Computed values

With PBEsol, we obtain for SrAuSn3 [I4mm] a unit cell volume of 271.1 Å³ and a number of atoms in the cell of 10. Calculations on La2GaAs [Cmcm, no. 63] with r2SCAN+rVV10 yield a cell volume of 469.0 Å³ and a number of formula units Z of 4. Calculations on Y2ScGaN4 [Cm, no. 8] with PBEsol yield a unit cell volume of 201.1 Å³ and a number of atoms in the cell of 16. With PBEsol, we obtain for Ti2Pt [I4/mmm, no. 139] a volume of the unit cell of 93.06 Å³, a number of atoms in the cell of 6 and a volume per atom of 15.51 Å³. Calculations on In6P5As [C222, no. 21] with PET-OMAD-S (machine-learned potential) yield a volume of the unit cell (Z = 2) of 620.6 Å³. With SevenNet-0 (machine-learned potential), we obtain for LaWO4 [C2/c, no. 15] a unit-cell volume of 341.3 Å³ and a number of formula units Z of 4. Calculations on InGa3Al3N7 [Cm] with PET-OMAD-S (machine-learned potential) yield a cell volume (Z = 2) of 322.1 Å³. Calculations on SrIrO4 [Cm, no. 8] with r²SCAN yield a unit cell volume (36 atoms) of 558.7 Å³. Calculations on La3BiS3 [C2/m, no. 12] with r²SCAN yield a conventional cell volume (Z = 4) of 959.5 Å³ and a volume per atom of 34.27 Å³. Calculations on Rb2HfTeO6 [Fm-3m, no. 225] with r2SCAN+rVV10 yield a cell volume (40 atoms) of 528.0 Å³. With r²SCAN, we obtain for Li3SmTb2S6 [C2/m, no. 12] a unit cell volume (Z = 2) of 501.4 Å³ and a volume per atom of 20.89 Å³. Calculations on HgP2 [Pna21, no. 33] with HSE06 yield a conventional cell volume of 276.4 Å³, a number of atoms in the cell of 12 and a volume per atom of 23.04 Å³. With r2SCAN+U, we obtain for GeV3O9 [P-1, no. 2] a unit cell volume (Z = 2) of 347.6 Å³. Calculations on AuHg4 [I4/mmm] with HSE12s yield a cell volume of 227.8 Å³ and a number of formula units Z of 2. Calculations on Li2Sn3Br8 [C2/m, no. 12] with HSEsol yield a unit cell volume (Z = 2) of 820.0 Å³. Calculations on NiIn3Sn [C2/m, no. 12] with r²SCAN yield a unit-cell volume (Z = 4) of 452.8 Å³ and a volume per atom of 22.64 Å³. Calculations on Rh2Au3Zn4 [P-3m1] with PBEsol yield a unit-cell volume of 130.3 Å³, a number of atoms in the cell of 9 and a volume per atom of 14.48 Å³. Calculations on Ba3Sc2O5Te [P4/mmm, no. 123] with r²SCAN yield a unit cell volume (Z = 1) of 209.8 Å³. Calculations on Hf5NbC3N3 [P3m1] with MACE-MPA-0 (machine-learned potential) yield a unit cell volume of 141.9 Å³ and a number of formula units Z of 1. With SevenNet-l3i5 (machine-learned potential), we obtain for Ca3MgO12 [C2, no. 5] a unit cell volume of 389.9 Å³ and a number of formula units Z of 2. With r²SCAN, we obtain for PbO2 [I4/m, no. 87] a cell volume V (24 atoms) of 426.3 Å³. With r2SCAN+rVV10, we obtain for K3SbSe3S [Cmc21, no. 36] a conventional cell volume of 982.4 Å³, a number of formula units Z of 4 and a volume per atom of 30.70 Å³. With r2SCAN+rVV10, we obtain for Cs2RbBi2Cl9 [P321, no. 150] a cell volume V (14 atoms) of 458.8 Å³. Calculations on HfZn3 [Pm-3m] with r²SCAN yield a cell volume V (4 atoms) of 63.88 Å³ and a volume per atom of 15.97 Å³. With PBEsol, we obtain for SrPdAs [Cmcm] a unit-cell volume of 277.0 Å³ and a number of formula units Z of 4. With PBE, we obtain for ScNbNi2Sn2 [I-42d, no. 122] a cell volume V of 445.7 Å³, a number of atoms in the cell of 24 and a volume per atom of 18.57 Å³. Calculations on CaLi9Co2 [P6/mmm, no. 191] with MACE-MPA-0 (machine-learned potential) yield a unit cell volume of 216.1 Å³ and a number of atoms in the cell of 12. With PET-OMat-S (machine-learned potential), we obtain for Sc2Cu2Zn3 [C2/m, no. 12] a unit cell volume (Z = 2) of 226.1 Å³. With MACE-MPA-0+D3(BJ) (machine-learned potential), we obtain for VSn2Pt2S10 [P-3m1, no. 164] a unit cell volume of 297.2 Å³, a number of formula units Z of 1 and a volume per atom of 19.81 Å³. Calculations on La3SbN2 [P-3m1] with r²SCAN yield a cell volume V (Z = 1) of 136.7 Å³. With PET-OMAD-S (machine-learned potential), we obtain for Sb2B3N5 [R3m, no. 160] a conventional cell volume (hexagonal axes, 30 atoms) of 295.0 Å³ and a volume per atom of 9.834 Å³. Calculations on PdMg4 [Ccce, no. 68] with PBEsol yield a cell volume (Z = 4) of 437.0 Å³ and a volume per atom of 21.85 Å³.